We ran r²SCAN+rVV10 on SrMnBi2 intermetallic (I4/mmm, tetragonal) and found that its d ln M/d ln V is 0.18 and its bulk modulus of elasticity is 36.9 GPa.